cubic Li$_{2}$Te(111)/hexagonal GaS(0001) junction | r2SCAN+rVV10 with HSE06 band edges | valence offset (film less substrate): 1.33 eV | conduction offset (film less substrate): 1.98 eV